Calculated properties

Calculations on Ag2ZnSnS4 (I-4) with SevenNet-0 (machine-learned potential) yield a cell volume V (Z = 2) of 379.6 Å³ and a volume per atom of 23.72 Å³.

With SevenNet-0 (machine-learned potential), we obtain for Cu3Sn (P63/mmc) a unit cell volume (Z = 2) of 115.9 Å³.

With DFT (PBEsol), we obtain for TiMoN (Pmn21) a unit cell volume (Z = 2) of 70.65 Å³.

Calculations on ZrSi4GeN8 (I-4) with MACE-MPA-0 (machine-learned potential) yield a conventional cell volume (28 atoms) of 309.9 Å³.

With hybrid DFT (HSE06), we obtain for IrNiCu (I4mm) a conventional cell volume (6 atoms) of 73.77 Å³.

Calculations on ZrO2 (P4_2/nmc) with SevenNet-0 (machine-learned potential) yield a volume of the unit cell (Z = 2) of 70.50 Å³.

With r2SCAN+rVV10, we obtain for K4CdZnS4 (Pccm) a unit cell volume of 539.8 Å³, a number of atoms in the cell of 20 and a volume per atom of 26.99 Å³.

Calculations on ZrHfSnS6 (P3m1) with BEEF-vdW yield a volume of the unit cell of 223.1 Å³ and a number of formula units Z of 1.

Calculations on Sc2CoIn (Cmmm) with PET-OMat-S (machine-learned potential) yield a conventional cell volume of 151.1 Å³, a number of atoms in the cell of 8 and a volume per atom of 18.89 Å³.

With PET-OMat-S (machine-learned potential), we obtain for Zr5Cu2Zn (I4/mmm) a unit cell volume of 304.2 Å³, a number of atoms in the cell of 16 and a volume per atom of 19.01 Å³.

With r2SCAN+D3(BJ)-ATM, we obtain for LaYO2BrI (Imm2) a unit cell volume of 561.6 Å³, a number of atoms in the cell of 24 and a volume per atom of 23.40 Å³.

Calculations on FrLiZnTe2 (I-4m2) with r2SCAN+rVV10 yield a conventional cell volume of 315.1 Å³ and a number of atoms in the cell of 10.

Calculations on w-BN (P6_3mc) with RPBE yield a volume of the conventional unit cell of 24.03 Å³ and a number of formula units Z of 2.

With MACE-MPA-0 (machine-learned potential), we obtain for NaBi2NbO6 (P2_1/c) a volume of the unit cell (Z = 2) of 286.8 Å³.

Calculations on RbBe4P3 (R-3m) with DFT (r2SCAN) yield a cell volume V (hexagonal axes) of 389.7 Å³ and a number of atoms in the cell of 24.

With r2SCAN+U, we obtain for Sr4Ni3O9 (Imm2) a unit cell volume of 403.8 Å³, a number of atoms in the cell of 32 and a volume per atom of 12.62 Å³.